First-principles data

Within DD-RSH-CAM, a vacancy on the oxygen sublattice in La4Zr3O12 (P1) (site 1a at 0.66 0.49 0.18) is found to have a (2+/+) double donor level above the valence band of 4.88 eV, a (2+/+) double donor level below the conduction band of 1.69 eV, a (+/0) donor level above the valence band of 5.23 eV, a donor ionization energy (+/0) of 1.34 eV, an acceptor ionization energy (0/-) of 5.49 eV and a (0/-) acceptor level below the conduction band of 1.08 eV.

Within r2SCAN, LiCu5Mg3Zn4Al4Se16 (P1) is found to have a cell volume per atom of 22 A^3/atom.

Rb2InAuH6 (I4/mmm) was studied in HSE06, where its density of states N(E) averaged over approximately E_F ± 0.2 eV equals 0.074 states/eV per atom.

Within r2SCAN, Ca3RhSn3 (C2/m) is found to have a n(Rh 4d) per atom summed over filled states of 8.6, a centroid of the occupied Rh 4d PDOS (E_F = 0) of -2.09 eV, a n(Sn 5s) per atom summed over filled states of 1.6, a centroid of the occupied Sn 5s PDOS (E_F = 0) of -7.36 eV, a n(Sn 5p) per atom summed over filled states of 3.4 and a centroid of the occupied Sn 5p PDOS (E_F = 0) of -2.17 eV.

TlCoUS3 (Cmcm) (at 300 K) was studied in r2SCAN, where its median v_g of heat-carrying phonons along the direction of lowest κ equals 0.90 km s⁻¹ and its median phonon scattering time for heat-carrying modes in the direction of poorest heat conduction equals 26 ps.

NbRu6In5 (Cmmm) was studied in r2SCAN, where its n(Nb 4d) per atom summed over filled states equals 3.8, its centroid of the occupied Nb 4d PDOS (E_F = 0) equals -2.82 eV, its n(Ru 4d) per atom summed over filled states equals 7.5, its centroid of the occupied Ru 4d PDOS (E_F = 0) equals -1.78 eV, its n(In 5s) per atom summed over filled states equals 0.9 and its centroid of the occupied In 5s PDOS (E_F = 0) equals -6.46 eV.

uranium nitride chloride (UNCl) (P4/nmm) (at 600 K) was studied in r2SCAN, where its lattice thermal conductivity along the a axis equals 4.2 W/(m·K), its b-axis lattice thermal conductivity equals 4.2 W/(m·K) and its lattice thermal conductivity κ_l in the c direction equals 0.44 W/(m·K).

sanguite (potassium trichlorocuprate(II)) (P2_1/c) was studied in r2SCAN, where its highest lattice vibrational frequency equals 312 1/cm, its average phonon frequency equals 148 1/cm, its Debye temperature from the first moment of the phonon density of states equals 283 K, its maximum phonon gap width Δω_max equals 56 1/cm, its ZPVE equals 27.5 meV/atom and its specific heat at constant volume at 298 K equals 0.566 J/g·K.

Within r2SCAN+rVV10, Sr6Te5Se (C2/m) (at 600 K) is found to have a κ_ph of 2.9 W/(m·K), a lattice thermal conductivity without isotope scattering of 3.0 W/(m·K), a lattice thermal conductivity of a polycrystal with 100 nm grains of 2.3 W/(m·K), a lattice contribution to the thermal diffusivity of 2.6 mm²/s, a C_V per unit volume of 1.15 MJ/(m³ K) and a heat-capacity-weighted anharmonic phonon linewidth as a percentage of frequency of 2.6.

Within r2SCAN, Ca4AuGa (C2/c) is found to have a plasma frequency ω_p of 2.90 eV, a Fermi velocity v_F (rms) of 3.65 ×10⁵ m/s, a ρ_0λ product of 24.0 ×10⁻¹⁶ Ω m², a minimum plasma energy ħω_p of 2.31 eV, a ħω_p (max) of 3.64 eV and a figure of merit ρλ along the optimal transport axis of 17.3 ×10⁻¹⁶ Ω m².

Within r2SCAN, Pr2ZrS5 (Pnma) (at 300 K) is found to have a 50% thermal conductivity accumulation frequency of 46 1/cm and a 90% thermal conductivity accumulation frequency of 126 1/cm.

Within HSE06, a defect pair of a substitutional beryllium dopant and a substitutional arsenic dopant in cubic diamond (carbon) is found to have a binding energy E_b for (As_C–Be_C)⁺ from As_C⁺ + Be_C⁰ (energy released on pairing) of 2.74 eV, a binding energy E_b for (As_C–Be_C)⁰ from As_C⁺ + Be_C⁻ (energy released on pairing) of 2.20 eV and a binding energy E_b for (As_C–Be_C)⁻ from As_C⁺ + Be_C²⁻ (energy released on pairing) of 2.33 eV.

Within PBEsol, scheelite SrWO4 (I41/a) is found to have a cell volume per atom of 14 A^3/atom.

TiCrAs (P-62m) was studied in r2SCAN, where its absorptive part ε_2 of the interband dielectric function averaged from 800 to 2500 nm equals 30.

BaAlSi4O3N5 (Cmc2_1) (at 300 K) was studied in r2SCAN, where its 3rd-order/2nd-order force ratio in percent for thermal displacements with classical statistics equals 12, its percentage contribution of four-phonon processes to the scattering of heat-carrying phonons equals 11 and its Wigner coherence term as a percentage of total κ_L equals 18.

Within r2SCAN+rVV10, Pm-3m YPt3(111) on Pnnm Ti2Se(010) is found to have a work of separation per unit area of 3.23 J m-2, a shortest nearest-neighbour distance across the interface of 2.38 Å and a work function difference (YPt3 minus Ti2Se) of 0.650 eV.

Within vdW-DF-cx, KSeO4 (P-1) is found to have a cell volume per atom of 16 A^3/atom.

The (10-11) facet of Ca6RhCu5As6 (P-62m) was studied in r2SCAN, where its surface energy per unit area equals 1.1 J m-2.

The (100) facet of ordered Mg0.125Hg0.875Te (P-4m2) was studied in r2SCAN+rVV10, where its surface energy per unit area equals 0.3 J m-2.

Within r2SCAN+rVV10, P63mc BeO(10-10) on P42/mnm MgF2(110), fit 2 is found to have a work of separation per unit area of 0.621 J m-2, a shortest nearest-neighbour distance across the interface of 1.62 Å and an interface dipole (ID) of -0.567 eV.

Within r2SCAN, Lu4Zr3O12 (P1) (remark: signs depend on the cell's orientation) is found to have a lattice-mediated part of the Pockels coefficient r62 of -1.21 pm/V, a lattice-mediated part of the Pockels coefficient r11 of -0.88 pm/V, a lattice-mediated part of the Pockels coefficient r12 of 0.78 pm/V, a lattice-mediated part of the Pockels coefficient r21 of -0.62 pm/V, a lattice-mediated part of the Pockels coefficient r13 of -0.60 pm/V and a lattice-mediated part of the Pockels coefficient r61 of 0.58 pm/V.

PdSnTe4 (C2/m) (on the lattice of PdSnSe4) was studied in r2SCAN+D3(BJ), where its wavenumber of the lowest-lying optical phonon at the Brillouin zone centre (negative if imaginary) equals 32.48 1/cm.

a LuSi contact on β-Ga2O3(100) was studied in r2SCAN with HSE06 band edges (remark: this method failed its lab check), where its hole injection barrier equals 4.06 eV.

KNdSiS4 (P21) was studied in r2SCAN+rVV10, where its averaged K self-IFC equals 26 N/m, its averaged Nd self-IFC equals 130 N/m, its averaged Si self-IFC equals 325 N/m and its averaged S self-IFC equals 140 N/m.